Simulation summary

Task: estimate the HSE result for an aluminum dopant on a silicon site in thortveitite-type YPS (remark: further charges may be stable).
Answer: (−/0) thermodynamic transition level above the valence band edge 1.12 eV and (−/0) thermodynamic transition level below the conduction band edge 5.48 eV

Q: What does HSE give for ZnTc2O8 [P-3m1]?
A: The calculated electronic band gap is 4.63 eV.

When Ca2HNaO9Si3 (P-1) is measured, the size of the birefringence is 0.035 (pectolite, at 589 nm, gamma minus alpha).
Q: What does r2SCAN shifted to the HSE06 gap give for pectolite (Ca<sub>2</sub>HNaO<sub>9</sub>Si<sub>3</sub>)?
A: The static refractive index n(0) is 1.60, the clamped-ion dielectric permittivity ε(∞) is 2.57, the RI at 589 nm is 1.61, the birefringence Δn at long wavelengths is 0.024, the refractive-index anisotropy at 589 nm is 0.025 and the Abbe coefficient is 73.

Q: What does r²SCAN give for BaCa<sub>3</sub>Ga<sub>2</sub> [#65]?
A: The 5p-projected electron count per Ba site in the occupied bands is 6.0, the centre of gravity of the occupied Ba 5p states with respect to the Fermi energy is -14.56 eV, the 4s-projected electron count per Ga site in the occupied bands is 1.7, the centre of gravity of the occupied Ga 4s states with respect to the Fermi energy is -5.79 eV, the 4p-projected electron count per Ga site in the occupied bands is 3.2 and the centre of gravity of the occupied Ga 4p states with respect to the Fermi energy is -1.05 eV.

Q: What does r²SCAN give for As<sub>3</sub>GeSc<sub>8</sub>Te<sub>4</sub> [#166]?
A: The partial DOS of Te 5p states at E<sub>F</sub> per eV and Te atom is 0.071.

Task: estimate the r2SCAN+rVV10 result for Ba<sub>5</sub>S<sub>6</sub>Sc [#12].
Answer: Im ε<sub>inter</sub> at ħω = 0.5 eV 6.4, Im ε<sub>inter</sub> at ħω = 0.75 eV 1.4, Im ε<sub>inter</sub> at ħω = 1 eV 0.43, Im ε<sub>inter</sub> at ħω = 1.25 eV 0.91, Im ε<sub>inter</sub> at ħω = 1.5 eV 0.47 and Im ε<sub>inter</sub> at ħω = 2 eV 0.20

Q: What does PBE0 give for B on Mg's site next to Ga on Mg's site in MgO [Fm-3m] (remark: B_Mg–Ga_Mg(-3) has rearranged away from the named sites; the host may rearrange around B_Mg–Ga_Mg(-3); some electrons of B_Mg–Ga_Mg(-3) may be the host's own; some electrons of B_Mg(-2) may be the host's own)?
A: The E<sub>bind</sub> for B<sub>Mg</sub>′′ + Ga<sub>Mg</sub>′ → (B<sub>Mg</sub>-Ga<sub>Mg</sub>)′′′ (positive means attraction) is 1.59 eV.

Q: What does r²SCAN give for BaPt<sub>5</sub>Sr<sub>3</sub> [#63]?
A: The ΔE<sub>f</sub> is -0.87 eV atom⁻¹.

Task: estimate the r²SCAN result for La<sub>3</sub>O<sub>7</sub>Os [#63].
Answer: average spin moment per Os atom including induced moments 2.78 Bohr magnetons

Task: estimate the r2SCAN+rVV10 result for AlGa<sub>2</sub>PSe<sub>3</sub> [#8].
Answer: cell volume per atom 23.2 Å^3/atom

Q: What does r²SCAN give for Ge<sub>2</sub>SbZr<sub>5</sub> [#140]?
A: The mean Zr Bader volume is 17.5 Å3, the mean Ge Bader volume is 23.1 Å3 and the mean Sb Bader volume is 31.1 Å3.

Q: What does r²SCAN give for the AlGa<sub>2</sub>Sb<sub>3</sub> (10-10) surface [#186] (7.5 Å film)?
A: The CBM depth below vacuum is 3.99 eV.

Task: estimate the r²SCAN result for Ca6HfO8 [Fm-3m].
Answer: average linear thermal expansion coefficient at 1000 K 12.9 ×10⁻⁶ K⁻¹ and average linear thermal expansion coefficient at 1300 K 12.9 ×10⁻⁶ K⁻¹

Q: What does r²SCAN give for NNbTi<sub>3</sub> [#12]?
A: The electric field gradient V<sub>zz</sub> at Nb is -12.0 ×10²¹ V/m², the Nb quadrupolar asymmetry parameter η<sub>Q</sub> is 0.18, the magnitude of C<sub>Q</sub>(Nb) is 92.5 MHz, the position of the highest-frequency peak in the niobium NQR spectrum is 15.4 MHz, the electric field gradient V<sub>zz</sub> at N is 1.36 ×10²¹ V/m² and the N quadrupolar asymmetry parameter η<sub>Q</sub> is 0.98.

Q: What does r2SCAN+rVV10 with HSE06 band edges give for an aluminum-on-gallium antisite defect in Ag<sub>2</sub>AlGaTe<sub>4</sub> [#82] (in the growth that favours it most)?
A: The ΔE<sub>f</sub>(q = 0) with the Fermi energy at the VBM is 0.00 eV.

As measured, LiCl (Fm-3m) has a formation enthalpy of -408.6 kJ/mol (298 K).
Task: estimate the B3LYP result for rock-salt LiCl [Fm-3m].
Answer: ΔE<sub>f</sub> -2.03 eV atom⁻¹

Q: What does LDA give for Rb3CuI2 [Immm]?
A: The lowest zone-center optical phonon frequency (negative if imaginary) is 34.00 cm⁻¹.

Task: estimate the r²SCAN result for GePtSb [#14].
Answer: real part of the dielectric constant at a wavelength of 633 nm 21 and absorptive part ε<sub>2</sub> of the complex permittivity for 633 nm light 20

Q: What does r2SCAN + SOC give for electrons in Ba4PtTi2O10 [Cmce]?
A: The Seebeck coefficient α for a doping density of 1e+18/cm³ at 600 K is -718 uV/K, the Seebeck coefficient α for a doping density of 1e+19/cm³ at 600 K is -520 uV/K, the Seebeck coefficient α for a doping density of 1e+20/cm³ at 600 K is -322 uV/K and the Seebeck coefficient α for a doping density of 1e+21/cm³ at 600 K is -126 uV/K.

Task: estimate the r²SCAN result for PrCd [Pm-3m] (remark: 4f moments left out).
Answer: log-log slope of magnetic moment versus volume 0.30 and inverse volume compressibility 50.4 GPa

Task: estimate the r2SCAN+rVV10 result for Cl<sub>2</sub>FP [#62].
Answer: ρ 2.09 g/cm³, energy above the lowest-energy combination of other phases 39 meV atom⁻¹ and crystal binding energy relative to isolated atoms 3.16 eV atom⁻¹

Task: estimate the r²SCAN result for EuMgGa3 [I-4m2].
Answer: magnitude of C<sub>Q</sub>(Mg) 6.78 MHz and position of the highest-frequency peak in the magnesium NQR spectrum 2.03 MHz

Task: estimate the r²SCAN result for PrZn3MnN4 [P21/m].
Answer: cell volume per atom 12.4 Å^3/atom

Task: estimate the HSE result for AuCo<sub>5</sub>S<sub>8</sub> [#216].
Answer: calculated bandgap E<sub>g</sub> for a single spin orientation 1.66 eV

Q: What does PET-MAD-S 1.6 (machine-learned potential) give for Cl<sub>6</sub>Cs<sub>2</sub>IrLi [#225]?
A: The cell volume per atom is 25.7 Å^3/atom.

Task: estimate the GGA-PBEsol result for Au<sub>3</sub>Se<sub>2</sub>TaTe<sub>2</sub> [#35] (remark: without LO-TO splitting).
Answer: maximum zone-center phonon frequency (no LO-TO splitting) 243 cm⁻¹

Q: What does r2SCAN+D3(BJ) give for a mercury dopant on a gallium site in gallium monosulfide (GaS) [#166] (1 in 14)?
A: The lattice constant a is 3.626 angstrom, the cell length c is 22.84 angstrom, the average distance from the dopant site to its 4 nearest neighbors is 2.560 angstrom and the relative change in volume per atom is 0.400 %.

Q: What does r²SCAN give for As<sub>2</sub>C<sub>2</sub>HfV<sub>3</sub> [#156]?
A: The nearest-neighbour V–C distance is 2.10 angstrom, the nearest-neighbour Hf–C distance is 2.24 angstrom and the nearest-neighbour V–As distance is 2.51 angstrom.

Q: What does r²SCAN give for CsCuF<sub>6</sub>Mg [#74]?
A: The magnitude of C<sub>Q</sub>(Cu) is 25.0 MHz, the position of the highest-frequency peak in the copper NQR spectrum is 12.5 MHz, the electric field gradient V<sub>zz</sub> at Mg is -1.45 ×10²¹ V/m², the Mg quadrupolar asymmetry parameter η<sub>Q</sub> is 0.11, the magnitude of C<sub>Q</sub>(Mg) is 6.99 MHz and the position of the highest-frequency peak in the magnesium NQR spectrum is 2.09 MHz.

Q: What does r²SCAN give for GaAl2BN4 [I-4] (-2% biaxial strain in the (001) plane)?
A: The E<sub>strained</sub> − E<sub>unstrained</sub> is 9.276 meV atom⁻¹ and the average in-plane stress (σ<sub>xx</sub> + σ<sub>yy</sub>)/2 (tensile > 0) is -7.917 GPa.

Task: estimate the TPSS result for La8Cu2Ag [C2/m].
Answer: average DOS within approximately ±0.4 eV of the Fermi level 1.134 states/eV per atom

Task: estimate the r2SCAN+rVV10 result for Ce<sub>2</sub>Na<sub>3</sub>Se<sub>6</sub>Tl [#12].
Answer: DOS at E<sub>F</sub> with SOC 1.00 per eV per atom